Computed values

- C8H18N3OP in P-1: r²SCAN+rVV10 C11 27.7 GPa, C12 5.5 GPa, C13 3.9 GPa, C22 18.6 GPa, C23 5.4 GPa, C33 27.7 GPa
- CCo3Ta3 in Fd-3m: r²SCAN N_5d(EF) of Ta in states/(eV·Ta atom) 0.91, N_3d(EF) of Co in states/(eV·Co atom) 1.07, N_2p(EF) of C in states/(eV·C atom) 0.10
- CdF6MoTl in P-31c: HSE06 magnitude of the largest Mo magnetic moment within atomic spheres 1.76 μB
- AuY in Cmcm: r²SCAN unscreened free-electron (Drude) plasma energy 3.82 eV, lowest principal unscreened plasma frequency 3.48 eV, lowest plasmon energy 12.59 eV, localized surface plasmon resonance quality factor −ε1/ε2 at 633 nm 0.71, solar absorptance αs (opaque) 37 %, VLT (10 nm film) 37 %
- Cr3Fe in Pm-3n: PBEsol (remark: doubtful; without LO-TO splitting) highest phonon wavenumber at q = 0 (without LO–TO splitting) 302 cm⁻¹
- Ga2O5Sr2 in C2/m: MS-PBEl theoretical bandgap energy 3.05 eV
- O11SrV6 in P2_1/m: r²SCAN+U C11 340 GPa, C12 118 GPa, C13 157 GPa, C22 309 GPa, C23 123 GPa, C33 312 GPa
- AmCl6Fr2Rb in Fm-3m: r²SCAN+rVV10 shortest Am–Cl bond length 2.69 Å, shortest Rb–Cl bond length 3.05 Å, shortest Fr–Cl bond length 4.06 Å
- gamma-Y2Si2O7 in P21/c: r²SCAN average linear thermal expansion coefficient at 1000 K 3.3 10⁻⁶/K, average linear thermal expansion coefficient at 1300 K 3.4 10⁻⁶/K
- monoclinic O7P2Si in P2_1/c: r²SCAN energy above the ground-state hull 0.0 meV atom⁻¹, cohesion energy 5.64 eV per atom, density 3.03 g/cm3; vs expt.: O7P2Si (AIII, monoclinic, P21/c): density 3.046 g/cm³ (single crystal, X-ray density, X-ray diffraction)
- CaO4U in R-3m, at 300 kelvin: r²SCAN frequency below which phonons contribute 50% of κL in 100 nm grains 108 cm⁻¹, frequency below which phonons contribute 90% of κL in 100 nm grains 375 cm⁻¹
- Au2GaNiO6 in C2/c: r²SCAN+U K/μ 2.38, longitudinal sound velocity 5.20 km/s, transverse sound velocity 2.70 km/s, vm 3.02 km/s, θ_Debye 401 K, minimum phonon thermal conductivity 1.2 W m⁻¹ K⁻¹
- AuGa2Pd2 in P4/mbm: r²SCAN resistivity–mean free path product along the worst axis 15.3 ×10⁻¹⁶ Ω m²
- La2O7Y2 in C2/m: r²SCAN B0 137 GPa
- PdZnAl4 in I41/amd: r²SCAN Bader volume averaged over Pd sites 34.9 Å3, Bader volume averaged over Zn sites 27.9 Å3, Bader volume averaged over Al sites 10.0 Å3
- InAsSe3 in C2/m, Mg on In's site, in the growth that favours it most: r²SCAN+rVV10 with HSE06 band edges (remark: further charges may be stable) formation energy E_f of the defect with charge +1 for a Fermi level at the top of the valence band 1.64 eV, formation energy E_f of the defect with charge 0 for a Fermi level at the top of the valence band 0.70 eV, formation energy E_f of the defect with charge -1 for a Fermi level at the top of the valence band 0.99 eV